Co3AuN (Pm-3m, #221) by r2SCAN meta-GGA → magnetisation 1.06 T, spin polarisation at Fermi level -54 %